Computed values

| Formula | Space group | Theory | Remark | Result |
|---|---|---|---|---|
| ZrAg | Pm-3m, no. 221 | EAM (force field) | - | volume of the conventional unit cell 40.41 Å³; number of formula units Z 1 |
| γ-lithium arsenate | - | SevenNet-0+D3(BJ) (machine-learned potential) | - | unit-cell volume (Z = 4) 345.4 Å³ |
| C9H18Cl2N6OS | P-1, no. 2 | r2SCAN+rVV10 | - | volume of the conventional unit cell (Z = 2) 726.7 Å³ |
| LaThZn | Ima2, no. 46 | PBEsol | - | volume of the conventional unit cell (Z = 4) 313.8 Å³; volume per atom 26.15 Å³ |
| NaH2AsO4·H2O | P21/m, no. 11 | r2SCAN+rVV10 | - | volume of the conventional unit cell 220.7 Å³; number of atoms in the cell 22 |
| Ti5AgZn4 | P4/mmm, no. 123 | r2SCAN | - | unit-cell volume (10 atoms) 157.1 Å³; volume per atom 15.71 Å³ |
| TaMoSi | Ima2 | PBEsol | - | unit cell volume (Z = 4) 180.5 Å³ |
| Fe4Co2PdNi | Amm2, no. 38 | PBEsol | - | cell volume V (Z = 2) 184.9 Å³ |
| Ca2SF2 | P-3m1, no. 164 | vdW-DF2 | - | cell volume (5 atoms) 91.12 Å³ |
| TiNb5Ge2 | Amm2 | PET-MAD-S 1.6 (machine-learned potential) | - | volume of the unit cell 271.3 Å³; number of formula units Z 2 |
| GeSi2N4 | Cc, no. 9 | SevenNet-l3i5 (machine-learned potential) | - | cell volume (Z = 4) 289.4 Å³; volume per atom 10.34 Å³ |
| Hf4CoN2 | Cmcm, no. 63 | r2SCAN | - | cell volume 402.9 Å³; number of atoms in the cell 28 |
| Ti5MoRh4 | P4/mmm, no. 123 | r2SCAN | - | conventional cell volume (Z = 1) 149.2 Å³; volume per atom 14.92 Å³ |
| CsTlInNbTe4 | I222, no. 23 | mBEEF | - | cell volume (16 atoms) 678.2 Å³; volume per atom 42.39 Å³ |
| NiSi3As | P-3m1, no. 164 | r2SCAN | - | volume of the unit cell (40 atoms) 699.6 Å³ |
| ZrCu4Ag | F-43m, no. 216 | r2SCAN | - | unit-cell volume (24 atoms) 333.6 Å³ |
| Hf2ZrSnS8 | C2/m, no. 12 | rev-vdW-DF2 | - | unit-cell volume (Z = 4) 1081 Å³; volume per atom 22.53 Å³ |
| Y2MgIr3Si4 | P-4m2 | r2SCAN | - | volume of the conventional unit cell 172.1 Å³; number of formula units Z 1; volume per atom 17.21 Å³ |
| zirconium diselenide | C2/m, no. 12 | r2SCAN | - | unit cell volume (Z = 6) 471.5 Å³ |
| InGaO3 | R3c | optB88-vdW | - | unit-cell volume (hexagonal axes) 346.0 Å³; number of atoms in the cell 30; volume per atom 11.53 Å³ |
| ordered MgBr0.5Cl1.5 | P-1, no. 2 | PBE+D3(BJ) | - | cell volume (12 atoms) 280.1 Å³ |
| orthorhombic silver indium selenide | - | MACE-MPA-0 (machine-learned potential) | - | unit cell volume 467.6 Å³; number of atoms in the cell 16 |
| HgSiN2 | P-6m2, no. 187 | PBE+D3(BJ) | - | volume of the conventional unit cell (4 atoms) 58.16 Å³ |
| Zr4IrZn3 | Pmmm, no. 47 | PET-MAD-S 1.6 (machine-learned potential) | doubtful: it relaxed to a cell whose proportions differ from the given one's by over 8% | cell volume 144.9 Å³; number of formula units Z 1; volume per atom 18.12 Å³ |